Computed values

Within DFT (r2SCAN), Mg2Cu3Ga in #166 is found to have a net magnetic moment per formula unit of 0.00 μB.
Within r²SCAN+rVV10, KAgCl2 in #166 is found to have a net magnetic moment per formula unit of 0.00 μB.
Rb3NiPb4 in #59 was studied in DFT (PBE), where its net magnetic moment per formula unit equals 0.00 μB.
Within PBE+U, Li2MnFeO4 in #15 is found to have a net magnetic moment per formula unit of 0.00 μB.